Simulation summary

[r2SCAN meta-GGA] Sn₂CuPt₉ (P4/mmm): density of states at the Fermi level with spin-orbit coupling = 0.70 per eV per atom
[r2SCAN meta-GGA] Ta2Mn3Sn (P63/mmc): density of states at the Fermi level with spin-orbit coupling = 0.55 per eV per atom
[r2SCAN+rVV10] VNiTe₄ (P2/m): density of states at the Fermi level with spin-orbit coupling = 0.37 per eV per atom
[r2SCAN meta-GGA] Co2IrSi (F-43m): density of states at the Fermi level with spin-orbit coupling = 0.54 per eV per atom, cohesive energy per atom with spin-orbit coupling (SOC) = 5.35 eV atom⁻¹
[r2SCAN meta-GGA] Ce2Ni2Sn (Immm): density of states at the Fermi level with spin-orbit coupling = 1.26 per eV per atom
[r2SCAN meta-GGA] Pt₆CoNb (C2/m): density of states at the Fermi level with spin-orbit coupling = 0.68 per eV per atom, cohesive energy per atom with spin-orbit coupling (SOC) = 5.62 eV atom⁻¹
[r2SCAN meta-GGA] Eu4Ir8As7 (P21/m): density of states at the Fermi level with spin-orbit coupling = 0.77 per eV per atom
[r2SCAN meta-GGA] CoThBN (P4/nmm): density of states at the Fermi level with spin-orbit coupling = 0.36 per eV per atom
[r2SCAN meta-GGA] BiAg₂S₃ (P1̄): density of states at the Fermi level with spin-orbit coupling = 0.40 per eV per atom
[r2SCAN+rVV10] Ba2PtBi3 (Fmmm): density of states at the Fermi level with spin-orbit coupling = 0.49 per eV per atom
[r2SCAN meta-GGA] AuCuPd₄ (P4/mmm): density of states at the Fermi level with spin-orbit coupling = 1.02 per eV per atom
[r2SCAN meta-GGA] BiAu₁₀Ca (Pmmm): density of states at the Fermi level with spin-orbit coupling = 0.40 per eV per atom